r2SCAN meta-GGA predicts that Nb4VGe3 (I4/mcm) has an occupation n_4d per Nb atom of 4.3, a centroid of the occupied Nb 4d PDOS (E_F = 0) of -2.41 eV, an occupation n_3d per V atom of 3.9, a centroid of the occupied V 3d PDOS (E_F = 0) of -1.76 eV, an occupation n_4s per Ge atom of 1.2 and a centroid of the occupied Ge 4s PDOS (E_F = 0) of -9.64 eV.

r2SCAN meta-GGA gives CaYIn2 (P4/mmm) a plasma frequency of 4.60 eV, an rms band velocity at the Fermi level of 6.93 ×10⁵ m/s, an electrical resistivity times electron MFP of 17.7 ×10⁻¹⁶ Ω m², a lowest plasma frequency ω_p of 4.40 eV, a ħω_p (max) of 4.98 eV and a product of bulk resistivity and mean free path (ρ_0λ) along the optimal axis of 14.2 ×10⁻¹⁶ Ω m².

r2SCAN meta-GGA gives Cu14ZnAs (Amm2) a shortest Cu–Cu distance of 2.51 angstrom, a minimum copper–arsenic bond distance d_min of 2.55 angstrom and a minimum copper–zinc bond distance d_min of 2.55 angstrom.

r2SCAN meta-GGA gives the Mössbauer hyperfine parameters of 237Np in Rb4NpI7 (C2/m) a Np isomer shift δ (vs. NpAl2) of 28 mm/s.

r2SCAN meta-GGA gives MgNi2In (P63/mmc) a density of states within about 0.2 eV of the Fermi energy of 0.593 states/eV per atom.

r2SCAN+rVV10 gives C21H34O4SSi (P1) a m*_DOS (electrons) of 9.7 m₀, a N_c at 300 K of 7.6e+20 cm^-3, an energy offset of the second conduction band from the first of 0.33 eV, a m_h of 6.8 m₀, a m_h* (DOS) of 8.1 m₀ and a hole effective density of states (Nv) at 300 K of 5.7e+20 cm^-3.

r2SCAN+rVV10 predicts that a vertical MoTe2/PbBi2Te4 heterostructure of monolayers (remark: unreliable, as it has next to no gap) has an areal binding energy of 15.3 meV/Å^2, a separation between the two sheets of 3.82 angstrom and an interlayer dipole step of -0.0913 eV.

r2SCAN+rVV10 gives Sb4O5Cl2 (P21/c) a V_zz at the Cl nucleus of 4.65 ×10²¹ V/m², an EFG asymmetry parameter η at the Cl site of 0.68, an absolute value of eQV_zz/h at the chlorine nucleus of 9.18 MHz and a position of the highest-frequency peak in the chlorine NQR spectrum of 4.93 MHz.

mBJ predicts that AgH4WNSe4 (I-4) has a median optical transition energy of 4.209 eV.

r2SCAN meta-GGA gives fergusonite LuNbO4 (C2/c) a minimal coincident interface area (MCIA) with GaN(0001) at 2% tolerance of 123 Å² and an in-plane strain for the best simple epitaxial match to (0001)-oriented GaN of 9.2 %.

r2SCAN meta-GGA gives Y2Pd2Ga (Immm) a bulk modulus B_0 of 102 GPa.

r2SCAN+rVV10 gives Sb2O2(SO4) (P21212) an effective mass of holes in the b direction of 1.6 m₀, a m_h* along a of 2.5 m₀ and a hole mass parallel to the c-axis of 5.1 m₀.

r2SCAN meta-GGA gives Th2COTe (I-4m2) a bulk modulus B_0 of 79 GPa.

r2SCAN meta-GGA predicts that a (100)-oriented YIrF7 surface (P21/c) (top layer F, then F) has a sphere-integrated magnetic moment of the topmost iridium atoms of 0.46 μB.

r2SCAN shifted to the HSE06 gap gives Li7CrN4 (P42/nmc) a refractive index perpendicular to the c axis at 589 nm of 2.30 and a refractive index at 589 nm for light polarized along c of 2.33.

r2SCAN meta-GGA predicts that gamma-Ga has a ρλ along the worst axis of 20.5 ×10⁻¹⁶ Ω m².